First-principles data

We ran r2SCAN on Ca2Zn3InAl4 (P-4m2, #115) and found that its energy above hull is 46 meV/atom, its cohesive energy is 2.83 eV/atom, its states at Fermi level is 0.28 per eV per atom, its unenhanced Sommerfeld coefficient is 6.6 mJ/(mol K²) and its density is 4.10 g/cm³. We ran PBEsol+DMFT on V6AlSn (Pm-3, #200) and found that its electronic heat capacity coefficient γ is 58.784 mJ/(mol K²). When Ta2Ru2VN5 (P-6m2, #187) is calculated with PBEsol+DMFT, the electronic heat capacity coefficient γ is 27.60 mJ/(mol K²). We ran r2SCAN on VCo4Pt (P6/mmm, #191) and found that its energy above hull is 132 meV/atom, its cohesive energy is 4.97 eV/atom, its states at Fermi level is 0.78 per eV per atom, its unenhanced Sommerfeld coefficient is 11.04 mJ/(mol K²), its density is 11.05 g/cm³ and its formation energy with spin-orbit coupling is -0.092 eV/atom. We ran r2SCAN on VFeRu2 (Fm-3m, #225) and found that its energy above hull is 0.0 meV/atom, its cohesive energy is 5.70 eV/atom, its states at Fermi level is 0.29 per eV per atom, its unenhanced Sommerfeld coefficient is 2.68 mJ/(mol K²) and its density is 9.67 g/cm³. When VGe2 (I4/mmm, #139) (+5.4% shear, axes [001] and [110]) is calculated with PBEsol+DMFT, the electronic heat capacity coefficient γ is 3.750 mJ/(mol K²). We ran r²SCAN+rVV10 on Ga–As–S glass (18 at.% Ga, 22 at.% As and 60 at.% S) (remark: a learned potential made the glass) and found that its vibrational entropy at 300 K is 3.86 k_B per atom and its zero-point energy is 38.9 meV/atom. We ran r2SCAN on WRu3 (P-6m2, #187) and found that its energy above hull is 131 meV/atom, its cohesive energy is 6.63 eV/atom, its states at Fermi level is 0.98 per eV per atom, its unenhanced Sommerfeld coefficient is 9.20 mJ/(mol K²), its density is 14.31 g/cm³ and its formation energy with spin-orbit coupling is 0.081 eV/atom. When Ca2LaAg3 (Cmmm, #65) is calculated with r2SCAN, the energy above hull is 25 meV/atom, the cohesive energy is 3.06 eV/atom, the states at Fermi level is 0.67 per eV per atom, the unenhanced Sommerfeld coefficient is 9.54 mJ/(mol K²) and the density is 5.80 g/cm³. When IGZO glass (Zn:Ga:In = 38:35:27) is calculated with r²SCAN+rVV10 (remark: a learned potential made the glass), the vibrational entropy at 300 K is 2.63 k_B per atom and the zero-point energy is 63.0 meV/atom. When Mo6SnGe (Pm-3) is calculated with PET-OMAD-S (machine-learned potential), the mean linear thermal expansion coefficient at 300 K is 6.447 10⁻⁶/K, the mean Grüneisen parameter at 300 K is 1.788, the heat capacity at constant pressure at 300 K is 187.36 J/(mol K) and the entropy at 298.15 K is 232.48 J/(mol K). When Co2CuSn (P4/mmm, #123) is calculated with PBEsol+DMFT, the electronic heat capacity coefficient γ is 32.620 mJ/(mol K²). We ran PET-OMAD-S (machine-learned potential) on MgSiAsP (I2_12_12_1, #24) and found that its mean linear thermal expansion coefficient at 300 K is 0.950 10⁻⁶/K, its mean Grüneisen parameter at 300 K is 0.114, its heat capacity at constant pressure at 300 K is 86.48 J/(mol K) and its entropy at 298.15 K is 106.28 J/(mol K). When Sc2CoCu (P4/mmm) is calculated with r2SCAN, the energy above hull is 0.0 meV/atom, the cohesive energy is 4.46 eV/atom, the states at Fermi level is 0.52 per eV per atom, the unenhanced Sommerfeld coefficient is 4.88 mJ/(mol K²) and the density is 5.41 g/cm³. We ran r2SCAN on PuNi3-type GdFe3 and found that its energy above hull is 0.0 meV/atom, its cohesive energy is 4.51 eV/atom, its states at Fermi level is 0.69 per eV per atom, its unenhanced Sommerfeld coefficient is 6.52 mJ/(mol K²) and its density is 8.45 g/cm³. When RuCu2Zn8 (C2/m, #12) is calculated with r2SCAN, the energy above hull is 55 meV/atom, the cohesive energy is 2.44 eV/atom, the states at Fermi level is 0.26 per eV per atom, the unenhanced Sommerfeld coefficient is 6.8 mJ/(mol K²) and the density is 8.56 g/cm³.